According to r²SCANh, SrZrN2 (R-3m) has a cell volume (hexagonal axes, Z = 3) of 174.0 Å³.
At the r2SCAN level, MgHg2Te3 (Imm2) shows a cell volume (12 atoms) of 418.8 Å³.
According to PBEsol, HfSnO4 (Cmmm) has a cell volume of 148.3 Å³ and a number of formula units Z of 2.
According to MACE-MPA-0 (machine-learned potential), CoPt2Ni3GeSi5 (Pmm2) has a cell volume of 154.6 Å³, a number of atoms in the cell of 12 and a volume per atom of 12.89 Å³.
According to r2SCAN, Mg4Bi2AsPO12 (Amm2) has a cell volume (Z = 2) of 507.2 Å³.
According to r²SCAN+D3(BJ)-ATM, Ca2Pt3Au3Al4 (Cmmm) has a cell volume (24 atoms) of 438.4 Å³.
At the r²SCANh level, Y16AgGa15O48 (P-1) shows a cell volume of 879.2 Å³ and a number of atoms in the cell of 80.
According to r2SCAN, Tc2Al3 (P-3m1) has a cell volume of 82.30 Å³ and a number of atoms in the cell of 5.
According to MACE-MPA-0 (machine-learned potential), ordered BaZr0.5Hf0.5O3 (P4/mmm) has a cell volume of 151.5 Å³ and a number of atoms in the cell of 10.
At the MACE-MPA-0+D3(BJ) (machine-learned potential) level, MgSnO2 (Imma) shows a cell volume of 258.7 Å³ and a number of atoms in the cell of 16.
According to CHGNet 0.3.0 (machine-learned potential), V4AlC3 MAX phase has a cell volume of 169.6 Å³ and a number of atoms in the cell of 16.
According to HSE06, Al8P5As3 (Pm) has a cell volume of 342.2 Å³, a number of formula units Z of 1 and a volume per atom of 21.39 Å³.
According to LAK, In4AlSb5 (R3m) has a cell volume (hexagonal axes) of 1084 Å³ and a number of formula units Z of 3.
At the r2SCAN level, Ni5Pd2 (Ibam) shows a cell volume of 340.8 Å³ and a number of formula units Z of 4.
At the PBEsol level, BaMgZn2Ga2 (P-3m1) shows a cell volume (6 atoms) of 129.1 Å³ and a volume per atom of 21.52 Å³.
At the r²SCAN+D3(BJ)-ATM level, fluorite zirconium dioxide shows a cell volume of 131.2 Å³ and a number of atoms in the cell of 12.
At the PET-OMat-S (machine-learned potential) level, half-Heusler ErAuSn shows a cell volume (Z = 4) of 299.0 Å³.
According to r²SCAN+rVV10, Pd2S3 (Pmmn) has a cell volume of 207.3 Å³ and a number of atoms in the cell of 10.
According to r2SCAN, MnGaAl (Amm2) has a cell volume (Z = 4) of 195.2 Å³.
At the r²SCAN+rVV10 level, alpha-magnesium antimonide shows a cell volume of 129.6 Å³, a number of atoms in the cell of 5 and a volume per atom of 25.92 Å³.
At the r²SCAN+rVV10 level, TlLaHf2S6 (Pmn21) shows a cell volume (Z = 2) of 457.2 Å³.
At the r2SCAN level, Ti2NiN (Cmcm) shows a cell volume of 185.4 Å³, a number of formula units Z of 4 and a volume per atom of 11.59 Å³.
At the HSE06+D3 level, CdI2-type silicon disulfide shows a cell volume of 54.84 Å³, a number of formula units Z of 1 and a volume per atom of 18.28 Å³.
At the r2SCAN level, Ti11Co4In9 (Cmmm) shows a cell volume of 825.6 Å³ and a number of formula units Z of 2.